According to r2SCAN, orthorhombic Li1 Sn1 [Imma] has a cell volume V (Z = 8) of 331.2 Å³ and a volume per atom of 20.70 Å³.

At the SevenNet-0 (machine-learned potential) level, cubic Ba3 Ge1 O1 [Pm$\bar{3}$m] shows a cell volume V of 163.9 Å³ and a number of atoms in the cell of 5.